Calculated properties

Task: estimate the r2SCAN result for ErClF2 in P42/mnm (remark: 4f moments left out).
Answer: total magnetic moment per formula unit 0.00 Bohr magnetons

Q: What does optB88-vdW give for infinite-layer SrNiO2?
A: The total magnetic moment per formula unit is 0.50 Bohr magnetons.

Task: estimate the AM05 result for Ni2Cu3 in R-3m (remark: doubtful).
Answer: total magnetic moment per formula unit 0.25 Bohr magnetons

Q: What does r²SCAN+rVV10 give for CsHgBr3 in P3121?
A: The total magnetic moment per formula unit is 0.00 Bohr magnetons.

Q: What does r²SCAN+rVV10 give for AgAuSe2 in C2/m?
A: The total magnetic moment per formula unit is 0.00 Bohr magnetons.

Task: estimate the r2SCAN result for V3WO8 in Cmmm (remark: other calculations of this phase find no net moment).
Answer: total magnetic moment per formula unit 5.00 Bohr magnetons

Q: What does r2SCAN give for YCo2Ga3 in P6/mmm?
A: The total magnetic moment per formula unit is 0.00 Bohr magnetons.

Q: What does r2SCAN give for Hg2WO4 in C2/c?
A: The total magnetic moment per formula unit is 0.00 Bohr magnetons.

Q: What does r2SCAN give for CsRbAu2O2 in Fmm2?
A: The total magnetic moment per formula unit is 0.00 Bohr magnetons.

Q: What does PBE give for Li2HfO3 in C2/c?
A: The total magnetic moment per formula unit is 0.00 Bohr magnetons.

Q: What does r²SCAN+rVV10 give for NbCr2Se6 in C2/m?
A: The total magnetic moment per formula unit is 5.29 Bohr magnetons.

Q: What does r2SCAN give for In4GeSb2Te in I-4?
A: The total magnetic moment per formula unit is 0.00 Bohr magnetons.

Q: What does r2SCAN give for KBiW2O8 in C2/c?
A: The total magnetic moment per formula unit is 0.00 Bohr magnetons.

Q: What does r2SCAN give for T1-Mo5Si3?
A: The total magnetic moment per formula unit is 0.00 Bohr magnetons.

Q: What does r2SCAN give for BeCN2 in I4122?
A: The total magnetic moment per formula unit is 0.00 Bohr magnetons.

Task: estimate the PBE result for La6Ge3I5 in C2/m.
Answer: total magnetic moment per formula unit 0.00 Bohr magnetons

Task: estimate the r2SCAN result for FeCoPdAu in Pmmm (remark: another spin order may be lower).
Answer: total magnetic moment per formula unit 5.55 Bohr magnetons

Q: What does r²SCAN+rVV10 give for Mg2ZnO3 in Cmc2_1?
A: The total magnetic moment per formula unit is 0.00 Bohr magnetons.

Task: estimate the r2SCAN result for Sr4FeO5 in Pmmm.
Answer: total magnetic moment per formula unit 0.00 Bohr magnetons

Task: estimate the r2SCAN result for Ni7B3 in P6_3mc.
Answer: total magnetic moment per formula unit 0.00 Bohr magnetons

Q: What does r2SCAN give for BeAl2S4 in I-4?
A: The total magnetic moment per formula unit is 0.00 Bohr magnetons.

Q: What does HSE06 give for NaAg7Ta4Nb4O24 in I4mm?
A: The total magnetic moment per formula unit is 0.00 Bohr magnetons.

Q: What does PBE give for CoFe in Cmmm?
A: The total magnetic moment per formula unit is 4.40 Bohr magnetons.

Q: What does HSE12 give for Au4MnGa in Cmmm (remark: another spin order may be lower)?
A: The total magnetic moment per formula unit is 4.47 Bohr magnetons.

Q: What does HSE06 give for MgCoO2 in P4/mmm (remark: not the ground state)?
A: The total magnetic moment per formula unit is 3.0 Bohr magnetons.

Q: What does r2SCAN give for Sc7Al8TiF48 in R-3 (remark: the magnetic order is undecided)?
A: The total magnetic moment per formula unit is 1.00 Bohr magnetons.

Task: estimate the r²SCANh result for defect chalcopyrite ZnGa2Se4.
Answer: total magnetic moment per formula unit 0.00 Bohr magnetons

Task: estimate the r2SCAN result for Si2ON2 in Imm2.
Answer: total magnetic moment per formula unit 0.00 Bohr magnetons

Task: estimate the r2SCAN result for ScZr16Si7 in I422.
Answer: total magnetic moment per formula unit 0.00 Bohr magnetons

Q: What does OFR2 give for L10 PtFe in P4/mmm (remark: not the ground state)?
A: The total magnetic moment per formula unit is 0.00 Bohr magnetons.

Q: What does r²SCAN+rVV10 give for Zn3Al2Sb2Te3 in C2?
A: The total magnetic moment per formula unit is 0.00 Bohr magnetons.

Q: What does r²SCAN+rVV10 give for Fe4Co in I4/mmm?
A: The total magnetic moment per formula unit is 12.27 Bohr magnetons.